Computed values

| crystal | symmetry | system | functional | remark | surface energy γ [J/m2] | experiment |
|---|---|---|---|---|---|---|
| (001)-oriented MgCuAs surface | P4/nmm, tetragonal | - | DFT (r2SCAN) | - | 0.65 | - |
| (100)-oriented In2GaAs3 surface | Cmc2_1, orthorhombic | 8.2 Å film | PET-OMat-S (machine-learned potential) | - | 0.40 | - |
| (100)-oriented PdP4F12 surface | I-43m, cubic | - | r2SCAN+rVV10 | - | 0.12 | - |
| (010)-oriented La2SiO4Se surface | Pbcm, orthorhombic | terminated by La over 2 O | DFT (r2SCAN) | - | 0.96 | - |
| (001)-oriented YTaPt2Sn2 surface | I-42d, tetragonal | - | DFT (r2SCAN) | - | 1.80 | - |
| (131)-oriented Y6P5 surface | C2/m, monoclinic | - | DFT (r2SCAN) | - | 0.84 | - |
| (0001)-oriented AcCdIn surface | P6_3mc, hexagonal | - | r2SCAN+rVV10 | - | 1.11 | - |
| (101)-oriented LiTlBr4 surface | P2_1/c, monoclinic | - | r2SCAN+rVV10 | - | 0.21 | - |
| (11-20)-oriented Nb2CuCS2 surface | P3m1, trigonal | 6.6 Å film | DFT (r2SCAN) | doubtful: it includes the strain energy of another functional's geometry | 1.38 | - |
| (010)-oriented kagome-staircase nickel orthovanadate surface | - | terminated by a half layer of NiO2 over NiVO2 | r2SCAN+U | - | 1.39 | - |
| (100)-oriented Mo2Rh2Pt5 surface | C2/m, monoclinic | 8.2 Å film | DFT (r2SCAN) | - | 2.28 | - |
| CoB (cobalt monoboride) | Pnma, orthorhombic | (211) surface plane, no spin | DFT (r2SCAN) | - | 2.78 | - |
| (100)-oriented θ-aluminium oxide surface | - | terminated by O over AlO | DFT (r2SCAN) | - | 0.81 | Al2O3 (phase not stated): mean surface energy = 0.905 J/m² (face) |
| Ba3SrRu2O9 | P63/mmc | (10-10) surface | DFT (r2SCAN) | - | 0.93 | - |
| (110)-oriented LaCu3Ni4O12 surface | Im-3, cubic | - | DFT (r2SCAN) | - | 1.31 | - |
| Ca2NF | R-3m | (10-14) surface | DFT (r2SCAN) | - | 0.71 | - |
| (01-12)-oriented AlSi2S surface | P-3m1, trigonal | - | DFT (r2SCAN) | perhaps lowered by a distortion | 1.16 | - |
| (101)-oriented Tl2SmCl5 surface | Pnma, orthorhombic | - | r2SCAN+rVV10 | - | 0.27 | - |
| (120)-oriented Sc5Se4 surface | I4/m, tetragonal | - | DFT (r2SCAN) | - | 0.64 | - |
| Ti2Ta2Ru3Cu | R3m | (11-20) surface, 4.4 Å film | hybrid DFT (HSE06) | doubtful: it includes the strain energy of another functional's geometry | 2.35 | - |
| (010)-oriented Ca7Mg4AuO12 surface | Cm, monoclinic | - | DFT (r2SCAN) | - | 0.97 | - |
| NiSb2O6 (nickel(II) antimonate) | P4_2/mnm, tetragonal | (101) surface plane | r2SCAN+U | - | 1.59 | - |
| (100)-oriented Zn5S2SeTe2 surface | I-4m2, tetragonal | 6.1 Å film | DFT (r2SCAN) | - | 0.41 | - |
| (130)-oriented Ta3ZnN surface | Cmcm, orthorhombic | terminated by Zn over Ta | DFT (r2SCAN) | - | 2.14 | - |
| (301)-oriented Tl2SeBr4Cl2 surface | I4/mmm, tetragonal | - | DFT (r2SCAN) | perhaps lowered by a distortion | 0.09 | - |
| (041)-oriented Tb2RuB6 surface | Pbam, orthorhombic | terminated by B over 2 B | DFT (r2SCAN) | - | 2.31 | - |
| (111)-oriented ZrVFe surface | Amm2, orthorhombic | - | DFT (r2SCAN) | - | 2.35 | - |
| SrMg2P2 | P-3m1 | (11-20) surface, 12.8 Å film | mBEEF | doubtful: it includes the strain energy of another functional's geometry | 0.92 | - |
| Ti3Ru | Immm | (010) surface, 4.4 Å film | r2SCAN+rVV10 | - | 2.37 | - |
| CClF3 | R3m | (0001) surface | r2SCAN+rVV10 | - | 0.10 | - |
| (110)-oriented La2Ir2O7 surface | Cmc2_1, orthorhombic | - | DFT (r2SCAN) | perhaps lowered by a distortion | 1.06 | - |
| (100)-oriented YAgS2 surface | C2, monoclinic | 13.3 Å film | PET-OMAD-S+D3(BJ) (machine-learned potential) | - | 0.96 | - |